[PET-OMat-S+D3(BJ) (machine-learned potential)] Cs2Li2ZrSe4 (No. 21), S at the Se position, 1 out of 16: substitution energy = -0.40 eV
[r²SCAN] Sc2Cu4Ga3Al (No. 115), Fe at the Al position, 1 out of 4: substitution energy = 1.55 eV